{"formula": "PbSnO3/KNbO3 on PbSnO3(001)", "xc": "a dielectric-dependent hybrid+SOC", "remark": "this method failed a lab check: barrier for electrons", "band offset CBM(KNbO3) − CBM(PbSnO3) [eV]": -0.576}
{"formula": "Mg3Si2Te6", "sg": "P-31c, trigonal", "xc": "r2SCAN", "calculated density [g/cm³]": 4.61, "decomposition energy (negative if stable) [meV atom⁻¹]": 13, "E_coh per atom [eV/atom]": 3.18}
{"formula": "LaCuZn3", "sg": "Cmcm, orthorhombic", "xc": "r2SCAN+rVV10", "calculated density [g/cm³]": 7.17, "decomposition energy (negative if stable) [meV atom⁻¹]": 43, "E_coh per atom [eV/atom]": 2.97, "total DOS at the Fermi energy [per eV per atom]": 0.65}
{"formula": "TlLuBeS3", "sg": "Cmcm, orthorhombic", "xc": "r2SCAN", "Tl 6s PDOS per atom integrated over occupied states": 1.9, "occupied Tl 6s band center relative to the valence band maximum [eV]": -4.19, "Tl 6p PDOS per atom integrated over occupied states": 0.8, "Lu 5d PDOS per atom integrated over occupied states": 1.9, "Lu 4f PDOS per atom integrated over occupied states": 14, "occupied Lu 4f band center relative to the valence band maximum [eV]": -4.05}
{"formula": "HfTiTe4", "sg": "P2/m", "xc": "optB88-vdW", "atomic volume [Å³ per atom]": 30}
{"formula": "Mg2PtIrO8", "sg": "Cmmm, orthorhombic", "xc": "r2SCAN", "incompressibility [GPa]": 158}
{"formula": "Fe7Sn8", "sg": "P2/m, monoclinic", "xc": "r2SCAN", "incompressibility [GPa]": 84}
{"formula": "CdZn3S4", "sg": "P-43m", "xc": "r2SCAN", "calculated density [g/cm³]": 4.33, "decomposition energy (negative if stable) [meV atom⁻¹]": 18, "E_coh per atom [eV/atom]": 3.08}
{"formula": "Ca3CoC4", "sg": "C2/m, monoclinic", "xc": "r2SCAN", "incompressibility [GPa]": 72}
{"formula": "Sn2GeC9", "sg": "P3m1", "xc": "SevenNet-l3i5 (machine-learned potential)", "lowest zone-center optical phonon frequency (negative if imaginary) [cm^-1]": 30.95}
{"formula": "NaLiB4O7", "sg": "Fdd2", "xc": "r2SCAN shifted to the HSE06 gap", "a-axis refractive index at 589 nm": 1.60, "index of refraction along b at a wavelength of 589 nm": 1.59, "nc(589 nm)": 1.55}
{"formula": "BaMgRu2Ge2", "sg": "P4mm", "xc": "r2SCAN", "lightness in the CIE L*a*b* color space": 71, "CIE 1976 a* coordinate": -4, "colour coordinate b*": 3, "chroma C*": 5}